Calculated properties

| Crystal | Symmetry | Functional | Result |
|---|---|---|---|
| A15 Cr3Si | - | GGA-PBEsol | unit-cell volume 89.03 Å³; number of formula units Z 2 |
| BaPbZr2O6 | Imm2 | GGA-PBEsol | unit-cell volume (Z = 2) 290.6 Å³ |
| NiAu3O6 | C2/c | r2SCAN+U | unit-cell volume (40 atoms) 668.4 Å³; volume per atom 16.71 Å³ |
| C7H12NO5P | P-1 | r2SCAN+rVV10 | unit-cell volume 448.2 Å³; number of formula units Z 2 |
| Gd3S2F4 | I4/mmm | HSEsol | unit-cell volume (Z = 2) 289.5 Å³ |
| BaAu4Ga | C2/m | r²SCAN | unit-cell volume 539.0 Å³; number of formula units Z 4 |
| Cs2AgTaSe4 | Fddd | GGA-PBEsol | unit-cell volume (64 atoms) 2185 Å³; volume per atom 34.15 Å³ |
| Cd4SSeTe2 | Amm2 | PET-OMat-S (machine-learned potential) | unit-cell volume 512.2 Å³; number of atoms in the cell 16 |
| Ta5NbW | Cm | PET-OMAD-S (machine-learned potential) | unit-cell volume 242.9 Å³; number of formula units Z 2 |
| CeRu2Si2 | I4/mmm | r2SCAN+rVV10 | unit-cell volume (10 atoms) 169.8 Å³ |
| K2Ga2Te3 | R32 | r2SCANh | unit-cell volume (hexagonal axes) 1451 Å³; number of atoms in the cell 42 |
| AlScO3 | P3m1 | LDA | unit-cell volume (Z = 1) 53.13 Å³; volume per atom 10.63 Å³ |
| Ta3PdN | Cmcm | r²SCAN | unit-cell volume 292.6 Å³; number of atoms in the cell 20 |
| LiGaS2 | I-42d | optB88-vdW | unit-cell volume 325.6 Å³; number of formula units Z 4 |
| CrNbO4 | Cmmm | GGA-PBEsol | unit-cell volume 127.6 Å³; number of formula units Z 2 |
| MnFeSiO4 | Cmc2_1 | HSE | unit-cell volume (56 atoms) 590.8 Å³ |